orthorhombic Ce1 Cs1 S5 Sc1 [Cmcm, #63]; r²SCAN+rVV10 shifted to the HSE06 gap; refractive index at 589 nm (along a) 2.97; refractive index at 589 nm (along b) 2.76; refractive index at 589 nm (along c) 3.08
tetragonal K2 Mo1 O6 Pa1 [I4/mmm, #139]; r²SCAN shifted to the HSE06 gap; refractive index at 589 nm (across c) 2.41; refractive index at 589 nm (along c) 2.24